Tl2GaCl9 [C2221] was studied in r2SCAN+rVV10, where its volume of the unit cell (48 atoms) equals 1402 Å³ and its volume per atom equals 29.20 Å³. K4BaU3O12 [Im-3m] was studied in r2SCAN+rVV10, where its volume of the unit cell (Z = 2) equals 680.0 Å³ and its volume per atom equals 17.00 Å³. Within DFT (PBE), Hf<sub>2</sub>O<sub>8</sub>SnZr [Immm, #71] is found to have a volume of the unit cell of 310.6 Å³ and a number of atoms in the cell of 24. BaBiO<sub>6</sub>Pt [P312, #149] was studied in SevenNet-0 (machine-learned potential), where its volume of the unit cell (Z = 1) equals 153.4 Å³. Within DFT (PBE), CsCl-type AuMg is found to have a volume of the unit cell of 36.04 Å³ and a number of formula units Z of 1. Within r2SCAN+rVV10, C9H6EuN3O7 [P-1] is found to have a volume of the unit cell of 538.2 Å³ and a number of formula units Z of 2. Within r2SCAN meta-GGA, Li3LaBi2S6 [C2/m] is found to have a volume of the unit cell (Z = 2) of 533.5 Å³. Within r2SCAN+rVV10, F<sub>4</sub>GaK<sub>3</sub> [R3m, #160] is found to have a volume of the unit cell (hexagonal axes) of 440.6 Å³ and a number of formula units Z of 3. TiNb2NiSi4 [Pm] was studied in DFT (PBEsol), where its volume of the unit cell (8 atoms) equals 115.0 Å³. Within DFT (PBE), vanadium(V) sulfide (V<sub>2</sub>S<sub>5</sub>) [I4/mmm, #139] is found to have a volume of the unit cell of 412.5 Å³, a number of atoms in the cell of 14 and a volume per atom of 29.46 Å³. Zn2InGa3O8 [R-3m] was studied in r2SCAN+D3(BJ)-ATM, where its volume of the unit cell (hexagonal axes) equals 455.3 Å³, its number of atoms in the cell equals 42 and its volume per atom equals 10.84 Å³. KSbZn [P6<sub>3</sub>/mmc, #194] was studied in HSE06 hybrid DFT, where its volume of the unit cell (Z = 2) equals 190.3 Å³.